[DD-RSH-CAM] BaTe3 (barium tritelluride) (space group P-421m, no. 113), substitutional Sb on the Te site, multiplicity 2, Wyckoff letter c, fractional position 0, 0.5, 0.12: transition level above valence band (+1/0) = 0.44 eV, transition level below conduction band (+1/0) = 1.04 eV, transition level above valence band (0/-1) = 0.57 eV, transition level below conduction band (0/-1) = 0.90 eV
[hybrid DFT (HSE06)] Al4O8Si (space group C2/m, no. 12), Si self-interstitial: transition level above valence band (-1/-2) = 6.45 eV, transition level below conduction band (-1/-2) = 0.18 eV
[r2SCAN with HSE06 band edges] ordered Hf0.875Zr0.125O2 (space group P1, no. 1), substitutional Al on the Hf site, crystallographic site 1a located at 0.53, 0.03, 0.56: transition level above valence band (+1/-1) = 1.13 eV, transition level below conduction band (+1/-1) = 4.78 eV
[DD-RSH-CAM] Ba2Ga2MgP4 (space group C2/m, no. 12), Mg-on-Ga antisite: transition level above valence band (+1/-1) = 0.62 eV, transition level below conduction band (+1/-1) = 0.35 eV
[r2SCAN with HSE06 band edges] Al2Ca2O9Sn2 (space group Pbcn, no. 60), substitutional Li on the Ca site (remark: further charges may be stable): transition level above valence band (0/-1) = 1.66 eV, transition level below conduction band (0/-1) = 3.17 eV
[DD-RSH-CAM] triclinic CaGe2O5, Ge self-interstitial (remark: further charges may be stable): transition level above valence band (+4/+2) = 3.76 eV, transition level below conduction band (+4/+2) = 2.59 eV, transition level above valence band (+2/0) = 4.86 eV, transition level below conduction band (+2/0) = 1.49 eV
[r2SCAN+rVV10 with HSE06 band edges] ordered CdTe0.5Se0.5 (space group P-4m2, no. 115), substitutional In on the Cd site: transition level above valence band (+1/0) = 1.34 eV, transition level below conduction band (+1/0) = 0.01 eV
[hybrid DFT (HSE06)] BaS3Te (space group Pnma, no. 62), substitutional Co on the Te site: transition level above valence band (+2/+1) = 0.88 eV, transition level below conduction band (+2/+1) = 1.80 eV, transition level above valence band (+1/-1) = 1.12 eV, transition level below conduction band (+1/-1) = 1.56 eV, transition level above valence band (-1/-2) = 1.44 eV, transition level below conduction band (-1/-2) = 1.24 eV
[hybrid DFT (HSE06)] In4O9Sc2 (space group P-3c1, no. 165), vacant In site, 4d site at (1/3, 2/3, 0.02) (remark: further charges may be stable): transition level above valence band (0/-1) = 1.52 eV, transition level below conduction band (0/-1) = 2.49 eV, transition level above valence band (-1/-3) = 1.68 eV, transition level below conduction band (-1/-3) = 2.33 eV
[r2SCAN+rVV10 with HSE06 band edges] molybdenite (molybdenum disulphide) (space group P63/mmc, no. 194), substitutional Na on the Mo site (remark: further charges may be stable): transition level above valence band (0/-1) = 0.23 eV, transition level below conduction band (0/-1) = 1.24 eV, transition level above valence band (-1/-2) = 0.93 eV, transition level below conduction band (-1/-2) = 0.55 eV, transition level above valence band (-2/-3) = 1.40 eV, transition level below conduction band (-2/-3) = 0.07 eV
[DFT (r2SCAN)] monoclinic HfO2 (space group P21/c), W on Hf's site next to interstitial O (remark: the host may rearrange around W_Hf–O_i(-3); the host may rearrange around W_Hf–O_i(-4)): transition level above valence band (-3/-4) = 4.77 eV
[r2SCAN+rVV10 with HSE06 band edges] As3GeSi2 (space group C2/m, no. 12), vacant As site, 4i Wyckoff site with reduced coordinates (0.34, 0, 0.95) (remark: further charges may be stable): transition level above valence band (0/-1) = 0.15 eV, transition level below conduction band (0/-1) = 1.10 eV, transition level above valence band (-1/-2) = 1.21 eV, transition level below conduction band (-1/-2) = 0.04 eV
[r2SCAN with HSE06 band edges] AgInS5Zn3 (space group P1, no. 1), substitutional Mg on the In site, crystallographic site 1a located at 0.5, 0.74, 0.2 (remark: further charges may be stable): transition level above valence band (0/-1) = 0.34 eV, transition level below conduction band (0/-1) = 2.07 eV
[DFT (r2SCAN)] β-Ga2O3 (space group C2/m), Ge on Ga's site next to a vacancy of Ga (remark: the host may rearrange around Ge_Ga–v_Ga(+1)): transition level above valence band (+1/0) = -0.06 eV
[r2SCAN with HSE06 band edges] double perovskite O6SbSmSr2, Sb-on-Sm antisite (remark: further charges may be stable; 4f levels left out): transition level above valence band (+2/0) = 2.99 eV, transition level below conduction band (+2/0) = 2.64 eV
[r2SCAN with HSE06 band edges] rhombohedral lanthanum oxyfluoride, O self-interstitial (remark: further charges may be stable): transition level above valence band (0/-2) = 2.25 eV, transition level below conduction band (0/-2) = 3.60 eV
[DFT (r2SCAN)] wurtzite GaN (space group P63mc), Si on Ga's site next to Sn on Ga's site (remark: at or just beyond a band edge in HSE06): transition level above valence band (+2/0) = 2.60 eV
[hybrid DFT (HSE06)] ordered ZnTe0.25Se0.75 (space group P-43m, no. 215), substitutional Tb on the Zn site (remark: 4f levels left out): transition level above valence band (+1/0) = 2.11 eV, transition level below conduction band (+1/0) = 0.02 eV
[DFT (r2SCAN)] amorphous Hf18.18Si18.18N18.18O45.45, substitutional Ti on the Hf site, average over sites (remark: the same calculation in HSE06 failed its lab check in oxides; a learned potential made the glass): transition level above valence band (+1/0) = 0.01 eV, transition level above valence band (0/-1) = 2.47 eV, transition level above valence band (-1/-2) = 3.31 eV
[r2SCAN with HSE06 band edges] Cu6S8Se4Sn3Zn3 (space group Cm, no. 8), substitutional Sb on the Sn site, crystallographic site 2a located at 0.0, 0, 0.51: transition level above valence band (+1/0) = 0.53 eV, transition level below conduction band (+1/0) = 0.40 eV
[r2SCAN with HSE06 band edges] double perovskite Ba2MgMoO6, vacant O site (remark: further charges may be stable): transition level above valence band (+2/+1) = 2.48 eV, transition level below conduction band (+2/+1) = 0.98 eV
[hybrid DFT (HSE06)] C2H8NNaO6P2 (space group P-1), Na vacancy (remark: further charges may be stable): transition level above valence band (0/-1) = 0.85 eV, transition level below conduction band (0/-1) = 6.38 eV
[r2SCAN with HSE06 band edges] Ruddlesden-Popper barium orthostannate (space group I4/mmm, no. 139), vacant Ba site: transition level above valence band (-1/-2) = 1.26 eV, transition level below conduction band (-1/-2) = 3.11 eV
[DFT (r2SCAN)] amorphous Hf16.67Si16.67O66.67, substitutional Nb on the Hf site, average over sites (remark: the same calculation in HSE06 failed its lab check; a learned potential made the glass): transition level above valence band (+1/0) = 3.13 eV, transition level above valence band (0/-1) = 4.02 eV
[hybrid DFT (HSE06)] BaSr2F6 (space group I4/mmm), S on F's site, site 4d at 0 0.5 0.25 (remark: further charges may be stable): transition level above valence band (+3/+1) = 2.27 eV, transition level below conduction band (+3/+1) = 6.39 eV, transition level above valence band (+1/0) = 3.77 eV, transition level below conduction band (+1/0) = 4.89 eV, transition level above valence band (0/-1) = 4.78 eV, transition level below conduction band (0/-1) = 3.88 eV
[r2SCAN+rVV10 with HSE06 band edges] P2Sr2Zn (space group Cmc21, no. 36), substitutional C on the P site, crystallographic site 4a located at 0, 0.17, 0.72: transition level above valence band (0/-1) = 0.42 eV, transition level below conduction band (0/-1) = 1.12 eV
[hybrid DFT (HSE06)] Ge2S4Si (space group P21/c, no. 14), substitutional Al on the Si site (remark: further charges may be stable): transition level above valence band (+1/-1) = 0.52 eV, transition level below conduction band (+1/-1) = 2.52 eV
[hybrid DFT (HSE06)] Ca2Ge (space group Fm-3m), interstitial Li: transition level above valence band (+1/0) = 1.01 eV, transition level below conduction band (+1/0) = 0.02 eV
[r2SCAN with HSE06 band edges] AgAlHg2S4 (space group I-42m, no. 121), vacant Ag site (remark: further charges may be stable): transition level above valence band (+1/-1) = 0.35 eV, transition level below conduction band (+1/-1) = 1.22 eV
[hybrid DFT (HSE06)] amorphous Al25Hf12.5O62.5, Ag interstitial, average over sites (remark: this method failed its lab check; a learned potential made the glass): transition level above valence band (0/-1) = 4.00 eV, transition level below conduction band (0/-1) = 1.73 eV, transition level above valence band (+3/+1) = 0.71 eV, transition level below conduction band (+3/+1) = 5.02 eV, transition level above valence band (+1/-1) = 4.40 eV, transition level below conduction band (+1/-1) = 1.33 eV
[r2SCAN with HSE06 band edges] Cu2MgSiSe4 (space group Pmn21), N on Se's site, site 2a at 0 0.7 0.34 (remark: further charges may be stable): transition level above valence band (0/-1) = 0.46 eV, transition level below conduction band (0/-1) = 1.64 eV
[hybrid DFT (HSE06)] Ge2O6Ti (space group C2/c, no. 15), substitutional vanadium on the Ti site (remark: further charges may be stable): transition level above valence band (+1/0) = 2.16 eV, transition level below conduction band (+1/0) = 2.96 eV, transition level above valence band (0/-1) = 3.28 eV, transition level below conduction band (0/-1) = 1.84 eV